Computed values

compound; symmetry; method; result
Cu2 Hf1 Nb1 Si4; P4mm, tetragonal; r2SCAN; "Nb quadrupolar coupling constant CQ (absolute value) 22.1 MHz; maximum niobium nuclear quadrupole resonance (NQR) frequency 3.69 MHz; principal EFG component Vzz at the Cu site 1.48 ×10²¹ V/m²; asymmetry parameter of the electric field gradient at Cu 0.12; Cu quadrupolar coupling constant CQ (absolute value) 7.87 MHz; maximum copper nuclear quadrupole resonance (NQR) frequency 3.94 MHz"
Ba4B2ON4; Cmce; r2SCAN; "O quadrupolar coupling constant CQ (absolute value) 0.925 MHz; maximum oxygen nuclear quadrupole resonance (NQR) frequency 0.277 MHz; principal EFG component Vzz at the N site -1.76 ×10²¹ V/m²; asymmetry parameter of the electric field gradient at N 0.61; N quadrupolar coupling constant CQ (absolute value) 0.871 MHz; maximum nitrogen nuclear quadrupole resonance (NQR) frequency 0.787 MHz"
Ba2Pb(OH)6; R-3; r2SCAN+rVV10; "H quadrupolar coupling constant CQ (absolute value) 0.259 MHz; maximum hydrogen nuclear quadrupole resonance (NQR) frequency 0.195 MHz"
Cr1 Ge1 Nb1; Pnma, orthorhombic; r2SCAN; "Cr quadrupolar coupling constant CQ (absolute value) 7.78 MHz; maximum chromium nuclear quadrupole resonance (NQR) frequency 4.02 MHz; principal EFG component Vzz at the Ge site -1.91 ×10²¹ V/m²; asymmetry parameter of the electric field gradient at Ge 0.14; Ge quadrupolar coupling constant CQ (absolute value) 9.07 MHz; maximum germanium nuclear quadrupole resonance (NQR) frequency 1.51 MHz"
In4 Mg1 Ni2 Sr1; Amm2, orthorhombic; r2SCAN; "Mg quadrupolar coupling constant CQ (absolute value) 6.12 MHz; maximum magnesium nuclear quadrupole resonance (NQR) frequency 1.71 MHz"
RbSH·H2O; Cmc21; r2SCAN+rVV10; "O quadrupolar coupling constant CQ (absolute value) 7.79 MHz; maximum oxygen nuclear quadrupole resonance (NQR) frequency 2.12 MHz; principal EFG component Vzz at the S site 17.5 ×10²¹ V/m²; asymmetry parameter of the electric field gradient at S 0.07; S quadrupolar coupling constant CQ (absolute value) 29.4 MHz; maximum sulfur nuclear quadrupole resonance (NQR) frequency 14.7 MHz"
BaPdSb; P-6m2; r2SCAN+rVV10; "Pd quadrupolar coupling constant CQ (absolute value) 92.7 MHz; maximum palladium nuclear quadrupole resonance (NQR) frequency 27.8 MHz; principal EFG component Vzz at the Sb site -15.2 ×10²¹ V/m²; asymmetry parameter of the electric field gradient at Sb 0.00; Sb quadrupolar coupling constant CQ (absolute value) 199 MHz; maximum antimony nuclear quadrupole resonance (NQR) frequency 59.8 MHz"
As6 Co7 Mg4; Im-3m, cubic; r2SCAN; "As quadrupolar coupling constant CQ (absolute value) 10.5 MHz; maximum arsenic nuclear quadrupole resonance (NQR) frequency 5.87 MHz"
Co1 Ni4 Ru1; C2/m, monoclinic; r2SCAN; "Ru quadrupolar coupling constant CQ (absolute value) 5.55 MHz; maximum ruthenium nuclear quadrupole resonance (NQR) frequency 1.48 MHz"
ordered K0.5Na0.5AsO3; C2/c, monoclinic; r2SCAN; "Na quadrupolar coupling constant CQ (absolute value) 4.64 MHz; maximum sodium nuclear quadrupole resonance (NQR) frequency 2.33 MHz; principal EFG component Vzz at the As site -19.7 ×10²¹ V/m²; asymmetry parameter of the electric field gradient at As 0.53; As quadrupolar coupling constant CQ (absolute value) 148 MHz; maximum arsenic nuclear quadrupole resonance (NQR) frequency 77.4 MHz"
Al1 Cr1 O6 V2; R3, rhombohedral; r2SCAN+U; "Cr quadrupolar coupling constant CQ (absolute value) 1.04 MHz; maximum chromium nuclear quadrupole resonance (NQR) frequency 0.522 MHz"
La1 Li1 O1 Te1; P4/nmm, tetragonal; r2SCAN; "La quadrupolar coupling constant CQ (absolute value) 61.0 MHz; maximum lanthanum nuclear quadrupole resonance (NQR) frequency 13.1 MHz; principal EFG component Vzz at the O site 0.092 ×10²¹ V/m²; asymmetry parameter of the electric field gradient at O 0.00; O quadrupolar coupling constant CQ (absolute value) 0.057 MHz; maximum oxygen nuclear quadrupole resonance (NQR) frequency 0.017 MHz"
BaBiP; Cmcm; r2SCAN+rVV10; "Bi quadrupolar coupling constant CQ (absolute value) 923 MHz; maximum bismuth nuclear quadrupole resonance (NQR) frequency 154 MHz; principal EFG component Vzz at the P site 11.5 ×10²¹ V/m²; asymmetry parameter of the electric field gradient at P 0.26"
C5H4INO; Pna2_1, orthorhombic; r2SCAN+rVV10; "N quadrupolar coupling constant CQ (absolute value) 3.97 MHz; maximum nitrogen nuclear quadrupole resonance (NQR) frequency 3.07 MHz; principal EFG component Vzz at the I site 106 ×10²¹ V/m²; asymmetry parameter of the electric field gradient at I 0.17; I quadrupolar coupling constant CQ (absolute value) 1770 MHz; maximum iodine nuclear quadrupole resonance (NQR) frequency 528 MHz"
Rb2KGeBr5; Cmc21; r2SCAN+rVV10; "Ge quadrupolar coupling constant CQ (absolute value) 23.3 MHz; maximum germanium nuclear quadrupole resonance (NQR) frequency 3.67 MHz"
Cu1 Ge1 P1 Zr1; P4/nmm, tetragonal; r2SCAN; "Cu quadrupolar coupling constant CQ (absolute value) 5.85 MHz; maximum copper nuclear quadrupole resonance (NQR) frequency 2.92 MHz; principal EFG component Vzz at the Ge site -14.1 ×10²¹ V/m²; asymmetry parameter of the electric field gradient at Ge 0.00; Ge quadrupolar coupling constant CQ (absolute value) 66.8 MHz; maximum germanium nuclear quadrupole resonance (NQR) frequency 11.1 MHz"
Ca1 Cu1 In3; I4mm, tetragonal; r2SCAN; "Cu quadrupolar coupling constant CQ (absolute value) 10.8 MHz; maximum copper nuclear quadrupole resonance (NQR) frequency 5.41 MHz"
(N2H6)(AsF3)F2; Ama2; r2SCAN+rVV10; "N quadrupolar coupling constant CQ (absolute value) 4.33 MHz; maximum nitrogen nuclear quadrupole resonance (NQR) frequency 3.32 MHz"
KMnF3; I4/mcm; r2SCAN+U; "Mn quadrupolar coupling constant CQ (absolute value) 1.88 MHz; maximum manganese nuclear quadrupole resonance (NQR) frequency 0.565 MHz"
LaZn9In2; R-3m; r2SCAN; "In quadrupolar coupling constant CQ (absolute value) 122 MHz; maximum indium nuclear quadrupole resonance (NQR) frequency 20.4 MHz"
Bi1 Co1 O5 Sn1; C2/c, monoclinic; r2SCAN+U; "Co quadrupolar coupling constant CQ (absolute value) 156 MHz; maximum cobalt nuclear quadrupole resonance (NQR) frequency 33.5 MHz; principal EFG component Vzz at the Sn site 9.71 ×10²¹ V/m²; asymmetry parameter of the electric field gradient at Sn 0.51"
Co2 La3 O9 Sc1; P-3m1, trigonal; r2SCAN+U; "Sc quadrupolar coupling constant CQ (absolute value) 3.15 MHz; maximum scandium nuclear quadrupole resonance (NQR) frequency 0.674 MHz"
Al1 In1 O5 Sr2; Cmc2_1, orthorhombic; r2SCAN; "Al quadrupolar coupling constant CQ (absolute value) 8.31 MHz; maximum aluminum nuclear quadrupole resonance (NQR) frequency 2.41 MHz"
Ba2 Ca3 Sr1; Cmmm, orthorhombic; r2SCAN; "Sr quadrupolar coupling constant CQ (absolute value) 8.89 MHz; maximum strontium nuclear quadrupole resonance (NQR) frequency 1.41 MHz"